DFT results

At the r²SCAN level, hexagonal VCr3B8 [No. 191] (remark: another spin order may be lower) shows a magnetic moment of 5.85 μB/formula unit.
According to r²SCAN, Ni2PdCd2Zn [P4/mmm] has a M_tot of 0.00 μB per formula unit.
According to r²SCAN, Sr4In2N [I41/amd] has a magnetic moment of 0.00 μB/formula unit.
According to r²SCAN, Th4Ru7Ge6 [Im-3m] has a net magnetic moment of 0.00 μB/formula unit.
At the r²SCAN level, orthorhombic Ti2CuSi4 [No. 63] shows a net moment per formula unit of 0.00 μB.
At the r²SCAN level, tetragonal TbSc4S5 [No. 87] (remark: 4f moments left out) shows a magnetic moment per formula unit of 0.00 μB.
According to r²SCAN+rVV10, triclinic C11H11CuNO7 [No. 2] has a total spin moment of 0.00 μB/formula unit.
According to r²SCAN, orthorhombic Li4CO4 [No. 63] has a magnetic moment per formula unit of 0.00 μB.
According to r²SCAN+rVV10, rhombohedral Hf8Tl2C7 [No. 166] has a total magnetic moment of 0.00 μB per formula unit.
According to r²SCAN+rVV10, tetragonal Fe4Te3S [No. 99] has a magnetic moment per formula unit of 0.00 μB.
At the r²SCAN+rVV10 level, orthorhombic BaPrCuS3 [No. 62] (remark: 4f moments left out) shows a total spin moment per formula unit of 0.00 μB.
According to r²SCAN+rVV10, tetragonal Nb2FeNi9 [No. 123] has a net moment per formula unit of 4.85 μB.
At the r²SCAN+D4 level, monoclinic BaCuB2O5 [No. 5] shows a magnetic moment of 1.00 μB per formula unit.
At the r²SCAN level, orthorhombic AgGeF3 [No. 62] shows a magnetic moment of 0.00 μB/formula unit.
According to RPBE, monoclinic HfV2IrO8 [No. 12] (remark: another spin order may be lower) has a net moment of 0.98 μB/formula unit.
At the r²SCAN level, hexagonal CrB3S6 [No. 176] shows a magnetic moment of 0.00 μB/formula unit.
According to mTASK, hexagonal Y2Co6Al3B [No. 187] (remark: doubtful; another spin order may be lower) has a total magnetic moment of 5.75 μB/formula unit.
According to r²SCAN+rVV10, orthorhombic Zn5Te4S [No. 44] has a magnetic moment of 0.00 μB per formula unit.
At the r²SCAN+rVV10 level, monoclinic Li2PbO3 [No. 12] shows a net moment of 0.00 μB/formula unit.
At the r²SCAN level, KCN2H [Cm] shows a net moment of 0.00 μB/formula unit.
At the r²SCAN level, calcite-type NiCO3 shows a magnetic moment per formula unit of 0.00 μB.
According to r²SCAN, hexagonal Y3FeAl3Sn2 [No. 189] has a total magnetic moment per formula unit of 0.00 μB.
According to PBE, trigonal CoNiIn [No. 156] (remark: another spin order may be lower) has a total magnetic moment of 1.13 μB/formula unit.
According to r²SCAN+rVV10, orthorhombic Ba3Ag2Te6 [No. 44] has a net magnetisation per formula unit of 0.00 μB.